Formula, Space group, Method, Unit cell volume [Å³], Number of formula units Z
Ba₄HfN₄, "P1̄, triclinic", r²SCAN, 402.8, 2